DFT results

| Formula | Symmetry | Method | Remark | Result |
|---|---|---|---|---|
| MoPd₅ | Cmmm, No. 65 | MACE-MPA-0 (machine-learned potential) | - | unit cell volume 183.9 Å³; number of atoms in the cell 12 |
| Sc₄Cu₃Pd | Cmmm, No. 65 | PET-OMat-S (machine-learned potential) | - | volume of the conventional unit cell 279.2 Å³; number of formula units Z 2; volume per atom 17.45 Å³ |
| bcc caesium | - | r²SCAN | - | unit-cell volume 244.0 Å³; number of atoms in the cell 2 |
| K2HgCl4 | C2/m | MS1 | - | unit cell volume 429.9 Å³; number of formula units Z 2; volume per atom 30.71 Å³ |
| Rh₂Co₂PtAl₅ | C2/m, No. 12 | PET-OMat-S (machine-learned potential) | - | cell volume 261.8 Å³; number of formula units Z 2 |
| ordered Hf₀.₅Ti₁.₅N | Imma, No. 74 | PBEsol | - | unit cell volume (24 atoms) 307.6 Å³ |
| ZnPbPAs | P3m1, No. 156 | LDA | - | volume of the conventional unit cell (Z = 1) 94.97 Å³ |
| rock-salt barium monoselenide | - | r²SCAN+D3(BJ) | - | cell volume V 291.3 Å³; number of formula units Z 4; volume per atom 36.41 Å³ |
| O3-NaCrO2 | R-3m | PBEsol | not the ground state | volume of the conventional unit cell (hexagonal axes, 12 atoms) 121.8 Å³ |
| Ge₉Si₅ | R3m, No. 160 | PET-OMAD-S (machine-learned potential) | - | volume of the conventional unit cell (hexagonal axes, 42 atoms) 909.0 Å³; volume per atom 21.64 Å³ |
| Cs3SO4H | P-43m | SevenNet-0 (machine-learned potential) | - | unit cell volume 225.6 Å³; number of atoms in the cell 9 |
| Al₁₇Si₂P₁₇ | R3m, No. 160 | r²SCAN | - | cell volume V (hexagonal axes) 2224 Å³; number of atoms in the cell 108 |
| FePd₄Ni₄ | I4/mmm, No. 139 | PBEsol | - | unit-cell volume 225.4 Å³; number of formula units Z 2 |
| α-quartz-type carbon dioxide | - | MACE-MPA-0 (machine-learned potential) | - | volume of the unit cell (Z = 3) 66.44 Å³; volume per atom 7.382 Å³ |
| B2 TiRu | Pm-3m | optB88-vdW | - | cell volume (2 atoms) 29.13 Å³ |
| BaGd2CuO5 | Pnma | revPBE+D3 | - | unit-cell volume (Z = 4) 506.9 Å³ |
| PtAu₃ | P4/mmm, No. 123 | PBEsol | - | conventional cell volume (4 atoms) 65.85 Å³; volume per atom 16.46 Å³ |
| GaSb (gallium(III) antimonide) | R3̄m, No. 166 | PET-OMAD-S (machine-learned potential) | - | unit cell volume (hexagonal axes, 12 atoms) 345.2 Å³; volume per atom 28.77 Å³ |
| BaCaSnSb₂ | Cmc2₁, No. 36 | r²SCAN | - | unit-cell volume (20 atoms) 717.6 Å³; volume per atom 35.88 Å³ |
| SOF2 | Cm | HSE06+D3 | - | unit cell volume 143.4 Å³; number of formula units Z 2; volume per atom 17.93 Å³ |
| AgAsS | Pnma, No. 62 | r²SCAN+D4 | - | cell volume V (12 atoms) 276.5 Å³; volume per atom 23.04 Å³ |
| CuGa₂AsS₂ | I4̄m2, No. 119 | WC | - | unit cell volume 240.7 Å³; number of formula units Z 2; volume per atom 20.06 Å³ |
| Nb₂Ru₃Zn | P3̄m1, No. 164 | r²SCAN | - | cell volume V 89.58 Å³; number of formula units Z 1; volume per atom 14.93 Å³ |
| SrPbGe | Pnma, No. 62 | MACE-MPA-0 (machine-learned potential) | - | unit cell volume (12 atoms) 358.6 Å³ |